First-principles data

Cd30SnSe21S11 in Cm, No. 8 / r²SCAN+rVV10 / conventional cell volume: 3437 Å³ / number of atoms in the cell: 126
Ti2WAl5 in Pmm2, No. 25 / MS-B86bl / conventional cell volume (8 atoms): 126.0 Å³
AuCdSb in F-43m, No. 216 / PET-OMat-S (machine-learned potential) / unit cell volume (Z = 4): 301.0 Å³
SnTe in I4/mmm, No. 139 / LDA / cell volume (8 atoms): 245.2 Å³ / volume per atom: 30.65 Å³
B2 CoGa in Pm-3m, No. 221 / LDA / volume of the conventional unit cell (2 atoms): 22.13 Å³
ordered NbGa0.5Al1.5 in R-3m, No. 166 / r²SCAN+SOC / volume of the conventional unit cell (hexagonal axes, 18 atoms): 280.7 Å³
SnPtS4 in P2/m / PBE+D3(BJ) / volume of the conventional unit cell: 120.2 Å³ / number of formula units Z: 1 / volume per atom: 20.03 Å³
L12 Pd3Pt in Pm-3m / EAM (force field) / cell volume V (Z = 1): 58.51 Å³
MgGa2TiO6 in P2/c / r²SCAN / cell volume: 415.2 Å³ / number of formula units Z: 4
SbTe2Se6 in C2/m / r²SCAN+rVV10 / volume of the unit cell (Z = 2): 492.7 Å³ / volume per atom: 27.37 Å³
Zr2NbCN2 in Pm / r²SCAN / volume of the conventional unit cell: 76.98 Å³ / number of formula units Z: 1
AgZn4 in Immm, No. 71 / r²SCAN / cell volume V (10 atoms): 148.4 Å³
Ga2Al10As7PSb4 in Cm, No. 8 / GGA-PBEsol / volume of the unit cell: 1186 Å³ / number of atoms in the cell: 48 / volume per atom: 24.72 Å³
HfW2Si2C5 in R3m, No. 160 / PET-OMat-S (machine-learned potential) / volume of the conventional unit cell (hexagonal axes): 377.8 Å³ / number of formula units Z: 3
NaMgIrH6 in P-43m, No. 215 / r²SCAN / cell volume: 323.3 Å³ / number of formula units Z: 4
Ba3Sr2Ca4Mg3Si6O24 in P3, No. 143 / r²SCAN / volume of the conventional unit cell: 530.9 Å³ / number of formula units Z: 1
B1 ZrN / LDA / unit-cell volume: 92.93 Å³ / number of atoms in the cell: 8 / volume per atom: 11.62 Å³
CaScTaPt2 in I-4m2, No. 119 / HSE06 / volume of the conventional unit cell: 215.6 Å³ / number of atoms in the cell: 10 / volume per atom: 21.56 Å³
NaCaCO3F in P-6m2 / HSE06 / volume of the conventional unit cell: 94.83 Å³ / number of formula units Z: 1
LiLa2Ir in Fm-3m, No. 225 / GGA-PBE / unit cell volume (Z = 4): 391.7 Å³
GeBiSb3S7 in P3m1, No. 156 / rev-vdW-DF2 / cell volume V: 286.7 Å³ / number of atoms in the cell: 12
Y2Si3Al3 in Pmmm / HSE06 / unit cell volume (8 atoms): 146.8 Å³
L12-ordered CoNi3 / r²SCAN / volume of the unit cell: 42.33 Å³ / number of atoms in the cell: 4 / volume per atom: 10.58 Å³
Al3N2As in P3m1, No. 156 / GGA-PBEsol / volume of the conventional unit cell (Z = 1): 81.17 Å³
TiTa3 in Fm-3m, No. 225 / BEEF-vdW / conventional cell volume (16 atoms): 288.1 Å³ / volume per atom: 18.01 Å³
CuAu-ordered GaAlN2 in P-4m2, No. 115 / LDA / volume of the unit cell: 43.54 Å³ / number of formula units Z: 1
Li4(OH)2Se in C2/m, No. 12 / r²SCAN+D4 / conventional cell volume: 239.2 Å³ / number of atoms in the cell: 18
YNi4Sb2 in P42/mnm, No. 136 / r²SCAN / volume of the unit cell (Z = 2): 225.2 Å³
CsIr2As2 in I4/mmm, No. 139 / r²SCAN+rVV10 / volume of the unit cell (Z = 2): 235.4 Å³ / volume per atom: 23.54 Å³
K3SmAs2S8 in C2/c, No. 15 / r²SCAN / unit cell volume (56 atoms): 1576 Å³
LuFeSi in P4/nmm, No. 129 / PET-OMat-S (machine-learned potential) / unit cell volume (6 atoms): 100.6 Å³ / volume per atom: 16.77 Å³
Ti10Ga3Sb3 in Fmm2 / r²SCAN / unit cell volume (64 atoms): 1107 Å³